Computed values

| Crystal | Symmetry | Functional | Result |
|---|---|---|---|
| La$_{2}$PdPtSi$_{2}$ | #7 | MACE-MPA-0 (machine-learned potential) | unit cell volume 271.6 Å³; number of formula units Z 2 |
| In$_{4}$NPAs$_{2}$ | #115 | SCAN | unit cell volume 190.8 Å³; number of atoms in the cell 8 |
| CrB-type VB | #63 | PET-MAD-S 1.6 (machine-learned potential) | unit cell volume (Z = 4) 72.02 Å³ |
| Sn$_{2}$SiGe$_{3}$N$_{8}$ | #8 | DFT-PBEsol | unit cell volume 301.3 Å³; number of formula units Z 2; volume per atom 10.76 Å³ |
| PrAgAs$_{2}$ | #62 | r²SCAN+rVV10 | unit cell volume 351.2 Å³; number of atoms in the cell 16 |
| monoclinic Lu2O3 | C2/m | DFT-r2SCAN | unit cell volume 385.5 Å³; number of formula units Z 6 |
| BiAsO$_{4}$ | #65 | DFT-PBEsol | unit cell volume (Z = 2) 154.0 Å³ |
| La$_{2}$Se$_{2}$S | #72 | r²SCAN+rVV10 | unit cell volume (20 atoms) 580.4 Å³ |
| Li$_{2}$GeO$_{3}$ | #36 | MACE-MPA-0 (machine-learned potential) | unit cell volume (24 atoms) 267.1 Å³ |
| alpha-NaAlO$_{2}$ | - | DFT-r2SCAN | unit cell volume (hexagonal axes, Z = 3) 112.7 Å³ |
| Sn$_{3}$Pb$_{3}$Se$_{2}$Te$_{4}$ | #6 | PET-OMat-S (machine-learned potential) | unit cell volume 394.4 Å³; number of formula units Z 1; volume per atom 32.87 Å³ |
| NaBiSSe | #160 | SCAN+rVV10 | unit cell volume (hexagonal axes, 12 atoms) 297.2 Å³ |